Calculated properties

We ran DFT-HSE06 on neodymium borate (P-1, No. 2) and found that its high-frequency dielectric constant ε∞ is 3.30, its refr. index is 1.82, its optical birefringence is 0.124, its sub-bandgap reflectance is 0.084 and its electronic contribution to the polarizability is 6.34 Å³ per formula unit. In the lab, NdBO3 (Pnma) shows a refractive index of 1.903 (at 589 nm, greatest principal value).
We ran EAM (force field) on Ta7Fe (Im-3m) (remark: without LO-TO splitting) and found that its top zone-centre optical mode is 192 cm-1.
When diiron nickel tetraoxide (Imma, No. 74) is calculated with DFT-r2SCAN, the crystal density is 5.39 g/cm³, the E_hull (compound itself excluded from the hull) is 33 meV/atom and the atomisation energy per atom is 5.16 eV atom⁻¹. When NiFe2O4 (spinel, Fd-3m) is measured, the density is 5.38 g/cm³ (X-ray density).
When HfNb3Al2C2 (P3m1) is calculated with DFT-r2SCAN, the C11 is 327 GPa, the C12 is 91.1 GPa, the C13 is 110 GPa, the C33 is 300 GPa, the C44 is 138 GPa and the C14 is 1.2 GPa.
We ran DFT-r2SCAN on the (10-11) surface of Ba3V2O8 (R-3m) (ending in half a plane of Ba over Ba and O, from the bulk band edges) and found that its surface IP is 4.87 eV.
We ran DFT-r2SCAN on zinc-blende beryllium monosulfide and found that its specific heat capacity at constant volume cV (T = 298 K) is 0.876 J/g·K.
We ran r²SCAN+rVV10 on C9H10ClNO3 (Cc, No. 9) and found that its Bader volume averaged over C sites is 9.2 Å3, its Bader volume averaged over H sites is 4.7 Å3, its Bader volume averaged over O sites is 15.7 Å3, its Bader volume averaged over N sites is 15.8 Å3 and its Bader volume averaged over Cl sites is 27.6 Å3.
We ran DFT-r2SCAN on BaLaPt8B2 (P6/mmm) (remark: metallic, and in good metals electrons carry most of the heat) and found that its B/G is 2.88, its longitudinal acoustic velocity is 4.12 km s⁻¹, its transverse sound velocity is 2.01 km s⁻¹, its vm is 2.26 km s⁻¹, its Debye temperature is 261 K and its κ_min is 0.68 W/m·K.
When Ga2GeO4F2 (Pnma, No. 62) is calculated with DFT-r2SCAN, the principal EFG component Vzz at the Ga site is -2.23 ×10²¹ V/m², the electric field gradient asymmetry η at the gallium nucleus is 0.24, the Ga quadrupolar coupling constant CQ (absolute value) is 9.20 MHz, the highest Ga NQR frequency is 4.65 MHz, the principal EFG component Vzz at the Ge site is -1.20 ×10²¹ V/m² and the electric field gradient asymmetry η at the germanium nucleus is 0.85.
When Sc3Te3Se (I4132, No. 214) is calculated with r²SCAN+rVV10, the DOS at EF is 0.47 per eV per atom.
We ran DFT-r2SCAN on Ni3Pd2In8 (Cmmm, No. 65) and found that its ρλ along the worst axis is 12.6 ×10⁻¹⁶ Ω m².
We ran DFT-PBEsol on a (100) slab of CeCu2Si2 (about 8 Å thick) and found that its unit cell dimension a is 4.032 Å, its b-axis lattice constant is 9.702 Å, its average distance from each atom to its closest neighbor is 2.469 Å and its vertical height h between the lowest and highest atoms is 6.174 Å.
We ran DFT-r2SCAN on Eu2ZnP2 (Cmc21) and found that its intraband plasma frequency is 0.69 eV, its r.m.s. Fermi speed is 1.92 ×10⁵ m/s, its ρ0λ product is 218 ×10⁻¹⁶ Ω m², its min. plasma freq. is 0.47 eV, its largest principal plasma frequency is 0.97 eV and its resistivity × MFP along the best axis is 119 ×10⁻¹⁶ Ω m².
When TiCu4Al3 (P4/mmm, No. 123) is calculated with PET-OMat-S (machine-learned potential) (remark: doubtful: it relaxed to a cell whose proportions differ from the given one's by over 8%; without LO-TO splitting), the top zone-centre optical mode is 313 cm-1.
We ran r²SCAN with HSE06 band edges on interstitial vanadium in IrV3O9 (C2/c, No. 15) (in the growth that favours it most) and found that its midgap formation energy is 3.53 eV.
When RbTlOsF6 (P312, No. 149) is calculated with DFT-r2SCAN, the me* in the ab plane is 33 mₑ.